rock-salt potassium iodide; vdW-DF2; unit-cell volume (Z = 4): 367.4 Å³; volume per atom: 45.93 Å³
Cs3Se2Cl [P-62m]; HSEsol; cell volume (12 atoms): 524.2 Å³; volume per atom: 43.68 Å³